HfGe2SiO8 (space group Cmmm) (under uniaxial strain of +3.6% in the [010] direction) was studied in GLLB-SC, where its hole mass (harmonic mean over directions) equals 2.570 m_e.

HfAgF5 (space group I-4) (gap: HSE06, wavelength: 589, thickness: 500) was studied in an independent-particle absorption spectrum (PBEsol, shifted to HSE06's gap), where its theoretical height of the onset of absorption above the band gap equals 0.57 eV, its spread of the onset of absorption between polarisations equals 0.80 eV, its absorption coefficient at 589 nm equals 0.00 per μm, its limiting solar efficiency of a film 500 nm thick equals 0.0 %, its refractive index at 589 nm equals 1.49 and its birefringence at 589 nm equals 0.056.

Within VASP (PBEsol with hybrid band edges), GaAs with 10^18.85 beryllium dopant atoms per cubic centimetre, synthesized at 800 °C with the anion share set to 0.5 is found to have a log10 of the holes per cm³ of 18.85, a log10 of the compensating charge per cm³ of 15.04 and a supersaturation of -0.496 eV.

Ru6V7P8 (space group P6/m) was studied in PBE, where its lattice constant a equals 10.24 Å and its lattice constant c equals 3.095 Å.

Within r2SCAN+rVV10, KErTe2 (space group R-3m) (remark: 4f levels left out) is found to have a theoretical band gap of 1.62 eV.

Pb3ZnBa (space group Pm-3m) was studied in r2SCAN, where its formation energy equals -0.17 eV per atom.

Within PBEsol, InGaNSb (space group P3m1) is found to have a lowest optical phonon at the zone centre (negative if imaginary) of 52.35 cm⁻¹.

Within rev-vdW-DF2, MoS3 (space group P4/ncc) is found to have a formation energy of -0.47 eV per atom. As measured, MoS3 (phase not stated) has a formation enthalpy of -0.663 eV/atom (298 K).

Ni2LaB2C (space group I4/mmm) was studied in r2SCAN, where its resistivity times mean free path, ρλ (along c) equals 20.53 10⁻¹⁶ Ω m².

NiCuO2 (space group C2/m) was studied in r2SCAN+U, where its largest atomic moment equals 1.65 μB, its magnetisation equals 0.00 T and its lead of parallel spins over the best other order equals -47 meV per magnetic atom.

CoZn2O3 (space group Cmc2_1) was studied in r2SCAN, where its net magnetic moment equals 0.00 μB per atom.

Within vdW-DF-C09, ZrHfO4 (space group Pban) (remark: doubtful: it includes the strain energy of another functional's geometry) is found to have a formation energy of -3.77 eV per atom.

Within r2SCAN, defect chalcopyrite Ga2CdS4 is found to have a density of 3.95 g/cm³, an energy above competing phases of -30 meV/atom and a cohesive energy of 3.50 eV/atom. Measurements on it find a density of 4.032 g/cm³ (tetragonal chalcopyrite type, calculated from lattice parameters).

Zn2MgO3 (space group I-4m2) was studied in PBEsol, where its hole mass (harmonic mean over directions) equals 0.676 m_e.

SrCoF6 (space group R-3m) was studied in PBE+U, where its largest atomic moment equals 0.88 μB, its magnetisation equals 0.00 T and its lead of parallel spins over the best other order equals -2 meV per magnetic atom.

W2ScO6 (space group Pc) was studied in r2SCAN+U, where its volume equals 11.7 Å³ per atom.